First-principles data

| compound | symmetry | method | bulk modulus [GPa] |
|---|---|---|---|
| RhAgK₂H₆ | P3̄m1 | WC | 26 |